When Ta3MnRu4 (space group #123) is calculated with r2SCAN, the unit-cell volume (Z = 1) is 122.2 Å³. When Ba4Zr3TiO12 (space group #38) is calculated with HSE06, the cell volume is 574.8 Å³ and the number of formula units Z is 2. When double perovskite Sr2ScNbO6 (space group #14) is calculated with r2SCAN, the unit cell volume is 261.8 Å³ and the number of formula units Z is 2. We ran LDA on SnGeSi2O8 (space group C2) (remark: doubtful: it relaxed to a cell whose proportions differ from the given one's by over 8%) and found that its cell volume is 305.2 Å³ and its number of formula units Z is 2. When monoclinic digallium trisulfide is calculated with PBEsol, the unit-cell volume (20 atoms) is 424.6 Å³. When RbMnNpO6 (space group #149) is calculated with r2SCAN+U, the unit cell volume is 150.4 Å³ and the number of formula units Z is 1. We ran PET-OMat-S (machine-learned potential) on IrAgZnGa (space group #216) and found that its volume of the unit cell (16 atoms) is 242.5 Å³. When W3MoS8 (space group P-6m2) is calculated with PBE+D3(BJ), the cell volume V is 208.5 Å³ and the number of atoms in the cell is 12. When strontium disilicide (SrSi2) (space group #166) is calculated with r2SCAN, the conventional cell volume (hexagonal axes) is 435.0 Å³, the number of atoms in the cell is 18 and the volume per atom is 24.17 Å³. When MnPSe3 (space group R-3) is calculated with optB86b-vdW, the volume of the unit cell (hexagonal axes) is 689.7 Å³ and the number of atoms in the cell is 30. We ran MACE-MPA-0 (machine-learned potential) on ScAlGa2Nb4O16 (space group #1) and found that its unit cell volume is 268.9 Å³, its number of atoms in the cell is 24 and its volume per atom is 11.20 Å³. When MnCmGe2O7 (space group #67) is calculated with r2SCAN+U, the conventional cell volume is 517.9 Å³ and the number of atoms in the cell is 44.